{"formula": "SiC", "case": "Ni migration by the interstitial mechanism, 3C, charge 0", "xc": "DFT (r2SCAN)", "remark": "this method missed its lab check", "ΔEm for three-dimensional migration [eV]": 2.40}
{"formula": "Sr4Ga3Sn", "sg": "Pmm2", "xc": "DFT (r2SCAN)", "maximum ρλ over the transport axes [×10⁻¹⁶ Ω m²]": 110, "current spin polarization [%]": -14}
{"formula": "Bi2O3", "sg": "P-421c", "case": "O vacancy, site 8e at 0.18 0.21 0.55", "xc": "DD-RSH-CAM", "remark": "further charges may be stable", "transition level (2+/0) above Ev [eV]": 3.05, "transition level (2+/0) below Ec [eV]": 0.22}
{"formula": "Ba2Sr3Mg3", "sg": "Immm", "xc": "DFT (r2SCAN)", "second-order elastic constant C11 [GPa]": 23.8, "second-order elastic constant C12 [GPa]": 8.6, "second-order elastic constant C13 [GPa]": 12.6, "second-order elastic constant C22 [GPa]": 30.4, "second-order elastic constant C23 [GPa]": 2.7, "second-order elastic constant C33 [GPa]": 28.8}
{"formula": "AgAl(SO4)2", "sg": "C2/m", "case": "mobile electrons", "xc": "r2SCAN + spin-orbit coupling", "absolute Seebeck coefficient S(T = 600 K) at doping level N = 1e+18 cm⁻³ [μV K⁻¹]": -522, "absolute Seebeck coefficient S(T = 600 K) at doping level N = 1e+19 cm⁻³ [μV K⁻¹]": -326, "absolute Seebeck coefficient S(T = 600 K) at doping level N = 1e+20 cm⁻³ [μV K⁻¹]": -146, "absolute Seebeck coefficient S(T = 600 K) at doping level N = 1e+21 cm⁻³ [μV K⁻¹]": -37}
{"formula": "Pt2Cu3Au3", "sg": "P2/m", "case": "67% unlike-species pairs, P2/m ordering", "xc": "optB88-vdW", "atomic volume [Å³ per atom]": 15.2}
{"formula": "Ba2SbI", "sg": "R-3m", "xc": "r2SCAN+rVV10", "ΔE_hull [meV/atom]": 0.0, "cohesive energy (E_coh) [eV atom⁻¹]": 3.85, "D_calc [g/cm3]": 4.81, "ΔEf with SOC [eV atom⁻¹]": -1.665}
{"formula": "Ba3MoO6", "sg": "P21/c", "xc": "DFT (r2SCAN)", "rigidity modulus [GPa]": 30, "tensile modulus [GPa]": 83}